Simulation summary

Rh<sub>4</sub>FeLa (Cmmm) | GGA-PBE | cell volume 206.3 Å³ | number of atoms in the cell 12
BaCaSe2 (P63/mmc) | HSE | unit cell volume 246.8 Å³ | number of atoms in the cell 8
AgGe<sub>2</sub>As<sub>3</sub> (Imm2) | r²SCAN+SOC | cell volume 287.2 Å³ | number of formula units Z 2 | volume per atom 23.93 Å³
Na2BeH4 (Fddd) | r²SCAN | conventional cell volume (56 atoms) 620.5 Å³
PbZrLa (P4/nmm) | HSE | unit cell volume (Z = 2) 179.0 Å³
RbKZnO2 (I4mm) | GGA-PBEsol | unit cell volume (10 atoms) 212.7 Å³
PuMnTl<sub>2</sub>Cl<sub>8</sub> (P-1) | r²SCAN+U | cell volume V 376.4 Å³ | number of atoms in the cell 12
CdPbSe<sub>2</sub> (Cm) | GGA-PBEsol | cell volume V 605.5 Å³ | number of atoms in the cell 24
CsCuC2 (P42/mmc) | r²SCAN+rVV10 | cell volume V (8 atoms) 217.2 Å³
Cu<sub>2</sub>BaSiTe<sub>4</sub> (Cc) | r²SCAN+rVV10 | unit cell volume (32 atoms) 950.1 Å³
PdMnNiS<sub>4</sub> (Imma) | r²SCAN | unit-cell volume (Z = 4) 466.8 Å³ | volume per atom 16.67 Å³
CrMnF<sub>6</sub> (R-3) | GGA-PBEsol | unit cell volume (hexagonal axes, 24 atoms) 288.7 Å³
Ga<sub>3</sub>InAs<sub>4</sub> (P-43m) | r²SCAN | volume of the unit cell 193.0 Å³ | number of formula units Z 1
InPS<sub>4</sub> (I-4) | revPBE+D3 | unit cell volume 274.7 Å³ | number of formula units Z 2
Ga<sub>4</sub>InAs<sub>5</sub> (I-4m2) | PET-OMAD-S+D3(BJ) (machine-learned potential) | unit cell volume 460.5 Å³ | number of formula units Z 2
Sn<sub>2</sub>Pb<sub>3</sub>S<sub>5</sub> (R-3m) | MACE-MPA-0 (machine-learned potential) | cell volume (hexagonal axes) 789.7 Å³ | number of atoms in the cell 30 | volume per atom 26.32 Å³
NbSiO<sub>4</sub> (Cmmm) | SevenNet-l3i5 (machine-learned potential) | unit cell volume (Z = 2) 120.3 Å³ | volume per atom 10.03 Å³
Mg2ZnIn (Cmmm) | r²SCAN+rVV10 | unit-cell volume (Z = 2) 159.9 Å³ | volume per atom 19.98 Å³
Ge4Se3Te (Pm) | r²SCAN+rVV10 | cell volume (8 atoms) 198.9 Å³ | volume per atom 24.86 Å³
AlBeBa<sub>2</sub>O<sub>3</sub>N (C2/m) | r²SCAN+rVV10 | cell volume V (Z = 4) 459.2 Å³ | volume per atom 14.35 Å³
NiPtCoFe<sub>3</sub> (P3m1) | LDA | cell volume 67.83 Å³ | number of atoms in the cell 6
NbCu (P4/nmm) | GGA-PBE | unit cell volume 62.01 Å³ | number of atoms in the cell 4
ilmenite zinc metastannate | r²SCAN+rVV10 | volume of the conventional unit cell (hexagonal axes, Z = 6) 338.7 Å³
HgLi<sub>2</sub>GeS<sub>2</sub>Se<sub>2</sub> (C2) | PET-OMat-S+D3(BJ) (machine-learned potential) | conventional cell volume (16 atoms) 355.8 Å³
Fe<sub>2</sub>In<sub>2</sub>Cs<sub>2</sub>O<sub>7</sub> (P-31m) | PBE+U | cell volume V (Z = 1) 200.7 Å³
RuTiCa<sub>2</sub>O<sub>6</sub> (Pmm2) | GGA-PBEsol | unit cell volume (10 atoms) 114.7 Å³ | volume per atom 11.47 Å³
CaBa<sub>2</sub>P<sub>2</sub> (P2<sub>1</sub>/c) | HSE | unit cell volume (Z = 4) 670.8 Å³
Cs<sub>3</sub>CmF<sub>6</sub> (P2<sub>1</sub>/c) | r²SCAN | unit-cell volume (20 atoms) 497.2 Å³ | volume per atom 24.86 Å³
Y<sub>2</sub>Si (R-3m) | mBEEF | cell volume (hexagonal axes) 275.6 Å³ | number of atoms in the cell 9
Ca3SbAs (R-3) | r²SCAN | unit cell volume (hexagonal axes) 1024 Å³ | number of atoms in the cell 30
NbSb2 (C2/m) | GGA-PBEsol | unit cell volume 265.9 Å³ | number of atoms in the cell 12
L10 platinum manganese | r²SCAN | volume of the conventional unit cell 29.38 Å³ | number of formula units Z 1